{"formula": "ordered Mg2.5Cd0.5Zn2Sn", "sg": "I4/mmm, tetragonal", "xc": "r²SCAN+rVV10", "unit cell volume [Å³]": 463.5, "number of atoms in the cell": 24}
{"formula": "Cd3MnO4", "sg": "Pmmm, orthorhombic", "xc": "r2SCAN", "remark": "not the ground state", "unit cell volume (Z = 1) [Å³]": 100.2}
{"formula": "Ga2MnTi8", "sg": "Immm, orthorhombic", "xc": "r2SCAN", "unit cell volume (Z = 2) [Å³]": 356.6}
{"formula": "Sn3Y5", "sg": "P63/mcm, hexagonal", "xc": "r²SCAN0", "unit cell volume (Z = 2) [Å³]": 455.5, "volume per atom [Å³]": 28.47}
{"formula": "Zr6Ti4CuAg", "sg": "I4/mmm", "xc": "PET-MAD-S 1.6 (machine-learned potential)", "unit cell volume [Å³]": 478.1, "number of atoms in the cell": 24, "volume per atom [Å³]": 19.92}
{"formula": "Ga4Mn", "sg": "Im-3m, cubic", "xc": "r²SCAN+rVV10", "unit cell volume (10 atoms) [Å³]": 170.7}
{"formula": "Bi2ZnYLi", "sg": "P63/mmc, hexagonal", "xc": "r2SCAN", "unit cell volume (20 atoms) [Å³]": 535.0}
{"formula": "GaAl7N8", "sg": "P3m1", "xc": "PET-OMat-S (machine-learned potential)", "unit cell volume [Å³]": 172.3, "number of atoms in the cell": 16}
{"formula": "NiLuO3", "sg": "Pnma, orthorhombic", "xc": "r2SCAN", "unit cell volume (20 atoms) [Å³]": 203.8, "volume per atom [Å³]": 10.19}
{"formula": "VGaMn3Se8", "sg": "R3m, rhombohedral", "xc": "PBEsol", "remark": "doubtful", "unit cell volume (hexagonal axes, 39 atoms) [Å³]": 744.5}
{"formula": "CuAlTe2", "sg": "R3m", "xc": "AM05", "unit cell volume (hexagonal axes) [Å³]": 333.0, "number of atoms in the cell": 12, "volume per atom [Å³]": 27.75}
{"formula": "ordered ZrAgAl0.25Ga0.75", "sg": "Imm2, orthorhombic", "xc": "PBEsol", "remark": "doubtful: it relaxed to a cell whose proportions differ from the given one's by over 8%", "unit cell volume [Å³]": 428.6, "number of atoms in the cell": 24}
{"formula": "TaW2Mo3", "sg": "P4/mmm", "xc": "PET-MAD-S 1.6 (machine-learned potential)", "unit cell volume [Å³]": 97.03, "number of atoms in the cell": 6}
{"formula": "Zn3SeTe2", "sg": "P63mc, hexagonal", "xc": "r2SCAN", "unit cell volume [Å³]": 319.3, "number of formula units Z": 2}
{"formula": "ZnAl2SnN4", "sg": "I-42m", "xc": "r2SCAN", "unit cell volume [Å³]": 189.4, "number of formula units Z": 2}
{"formula": "TlYbSSe", "sg": "R3m, rhombohedral", "xc": "MACE-MPA-0 (machine-learned potential)", "remark": "doubtful: it relaxed to a cell whose proportions differ from the given one's by over 8%", "unit cell volume (hexagonal axes) [Å³]": 309.4, "number of formula units Z": 3}